DFT results

r2SCAN+rVV10 predicts that TiZr2S3Cl3 (space group Pmmn, no. 59) (wavelength: 633, thickness: 10) has a least plasma energy over polarisations of 0.65 eV, a ratio of the second-greatest to the greatest of the three principal plasma energies of 0.71, a width of the clear window above the lowest plasmon of 0.19 eV, a reflectance at 633 nm of 34 %, a plasmonic quality −ε1/ε2 at 633 nm of 0.00 and a lightness L* of 51.